Calculated properties

crystal & symmetry & case & functional & remark & result \\
\hline
AlZnTi$_6$ & No. 123 & - & r2SCAN meta-GGA & - & electric field gradient V$_{zz}$ at Zn 0.09 ×10²¹ V/m²; η$_Q$(Zn) 0.00; absolute value of eQV_zz/h at the zinc nucleus 0.271 MHz; max. NQR freq. (Zn) 0.081 MHz; electric field gradient V$_{zz}$ at Al -0.28 ×10²¹ V/m²; η$_Q$(Al) 0.00 \\
CuLaSrS$_3$ & No. 63 & - & r2SCAN meta-GGA & - & electric field gradient V$_{zz}$ at Sr -3.53 ×10²¹ V/m²; η$_Q$(Sr) 0.76; absolute value of eQV_zz/h at the strontium nucleus 26.0 MHz; max. NQR freq. (Sr) 4.13 MHz; electric field gradient V$_{zz}$ at La 4.80 ×10²¹ V/m²; η$_Q$(La) 0.21 \\
ordered Zr$_{0.75}$Ti$_{0.25}$Te$_2$ & No. 166 & external pressure of 1 GPa & r²SCAN+D3(BJ) & doubtful & DOS near E$_F$ (about ±0.4 eV) 0.301 states/eV per atom \\
HfZnO$_3$ & No. 148 & - & AK13 & - & m$_e$* 1.95 m_e \\
Au$_3$Zr$_2$Al & No. 123 & lattice parameters set to MgZr$_2$Au$_3$ values & HSE06 hybrid DFT & - & theoretical energy band gap 0.00 eV \\
MnLaSrO$_4$ & No. 63 & - & r²SCAN+U & - & product of resistivity and electron mean free path along the least favourable axis 474 ×10⁻¹⁶ Ω m²; degree of transport spin polarisation 100 % \\
NbBiSr$_2$O$_6$ & No. 99 & - & r²SCAN shifted to the HSE06 gap & - & refractive index at 589 nm (E ⊥ c) 2.18; refractive index n in the crystallographic c direction at λ = 589 nm 2.24 \\
CsHI$_4$ & No. 2 & - & r²SCAN+rVV10 & - & absolute value of eQV_zz/h at the hydrogen nucleus 0.076 MHz; max. NQR freq. (H) 0.058 MHz \\
Al$_5$CuCo$_2$Ti$_2$ & No. 127 & - & r2SCAN meta-GGA & - & DOS at the Fermi level 0.35 per eV per atom \\
Sn$_2$Cd$_2$MgTe$_5$ & No. 166 & - & DFT (PBEsol) & - & DOS near E$_F$ (about ±0.2 eV) 0.159 states/eV per atom; polycrystalline shear modulus in the Voigt-Reuss-Hill approximation 23.39 GPa; Hill-averaged Young's modulus 60.87 GPa; elastic stiffness c11 81.29 GPa; elastic stiffness c12 32.88 GPa; elastic stiffness c13 39.12 GPa \\
SiBr$_4$ & No. 217 & - & DFT (PBEsol) & - & theoretical energy band gap 4.26 eV \\
PdV$_7$ & No. 139 & - & r²SCAN-L & - & DOS near E$_F$ (about ±0.4 eV) 1.083 states/eV per atom \\
Mn$_8$Ba$_8$O$_{21}$ & No. 6 & - & r²SCAN+U & - & minimum Mn–O interatomic distance 1.87 angstrom; minimum Ba–O interatomic distance 2.65 angstrom \\
In$_2$ZnRh$_4$Ni & No. 123 & - & r2SCAN meta-GGA & - & Im ε$_{inter}$ at ħω = 3 eV 11; Im ε$_{inter}$ at ħω = 5 eV 5.0 \\
Au$_2$Li & No. 63 & - & r2SCAN meta-GGA & - & ω$_p$ 6.22 eV; rms band velocity at the Fermi level 10.5 ×10⁵ m/s; bulk resistivity × electron mean free path 14.4 ×10⁻¹⁶ Ω m²; minimum plasma energy ħω_p 5.04 eV; maximum Drude plasma frequency 7.13 eV; best-axis ρλ 11.8 ×10⁻¹⁶ Ω m² \\
Sn$_2$AuPdAg$_2$ & No. 129 & lattice parameters set to Cu$_2$PdAuSn$_2$ values & DFT (PBEsol) & - & DOS near E$_F$ (about ±0.4 eV) 0.298 states/eV per atom \\